Simulation summary

Q: What does DFT-r2SCAN give for the strontium calcium mercury oxide Sr8Ca18HgO27 (space group No. 166)?
A: The high-frequency dielectric constant ε∞ (r2SCAN) is 3.70.

Q: What does DFT-r2SCAN give for Na24Er7BiBr48 (space group P-1)?
A: The high-frequency dielectric constant ε∞ (r2SCAN) is 3.15.

Q: What does DFT-r2SCAN give for Cd4OS3 (space group No. 31)?
A: The high-frequency dielectric constant ε∞ (r2SCAN) is 5.54.

Q: What does DFT-r2SCAN give for SrHgSb2O7 (space group No. 74)?
A: The high-frequency dielectric constant ε∞ (r2SCAN) is 4.17.

Q: What does DFT-r2SCAN give for AgBi2TaTe2O10 (space group P-1)?
A: The high-frequency dielectric constant ε∞ (r2SCAN) is 5.14.

Task: estimate the DFT-r2SCAN result for the scandium rhodium telluride ScRhTe (space group No. 216).
Answer: high-frequency dielectric constant ε∞ (r2SCAN) 15.08

Q: What does DFT-r2SCAN give for the zinc tin oxide Zn15SnO16 (space group No. 8)?
A: The high-frequency dielectric constant ε∞ (r2SCAN) is 5.17.

Q: What does DFT-r2SCAN give for the gallium hafnium tantalum oxide GaHf2TaO8 (space group No. 121)?
A: The high-frequency dielectric constant ε∞ (r2SCAN) is 4.91.

Task: estimate the DFT-r2SCAN result for Pb2SiS4 (space group No. 70).
Answer: high-frequency dielectric constant ε∞ (r2SCAN) 6.94

Q: What does DFT-r2SCAN give for LaY2BiTa2O12 (space group P2/c)?
A: The high-frequency dielectric constant ε∞ (r2SCAN) is 4.65.

Task: estimate the DFT-r2SCAN result for Ag3PSe4 (space group No. 31).
Answer: high-frequency dielectric constant ε∞ (r2SCAN) 8.19

Q: What does DFT-r2SCAN give for Si2ON2 (space group Cmc21)?
A: The high-frequency dielectric constant ε∞ (r2SCAN) is 3.20.

Q: What does DFT-r2SCAN give for the magnesium tantalum nitride Mg2TaN3 (space group No. 63)?
A: The high-frequency dielectric constant ε∞ (r2SCAN) is 5.63.

Task: estimate the DFT-r2SCAN result for BaCu2GeSe2S2 (space group P3121).
Answer: high-frequency dielectric constant ε∞ (r2SCAN) 7.88

Task: estimate the DFT-r2SCAN result for the actinium magnesium hafnium telluride Ac2MgHfTe6 (space group No. 14).
Answer: high-frequency dielectric constant ε∞ (r2SCAN) 11.55

Task: estimate the DFT-r2SCAN result for the thallium lead zirconium sulfide Tl2PbZrS4 (space group No. 15).
Answer: high-frequency dielectric constant ε∞ (r2SCAN) 9.11

Task: estimate the DFT-r2SCAN result for Hf2ZrGeO8 (space group No. 121).
Answer: high-frequency dielectric constant ε∞ (r2SCAN) 4.61